{"formula": "Fe1 Ni1 Pt2", "sg": "I4/mmm, tetragonal", "xc": "r2SCAN", "E above hull [meV atom⁻¹]": 17, "cohesive energy of the solid [eV/atom]": 5.46, "N(EF) [per eV per atom]": 0.85, "unenhanced Sommerfeld coefficient γ [mJ/(mol K²)]": 8.04, "D_calc [g/cc]": 15.5, "SOC-corrected formation energy [eV/atom]": -0.275, "lab value": "Fe1 Ni1 Pt2 (ferronickelplatinum, P4/mmm): density 15.39 g/cm³"}